[a fit to the RPA's screening (on r2SCAN's bands)] cristobalite-like GeSe2 (space group I-42d): inverse screening length = 1.18 Å⁻¹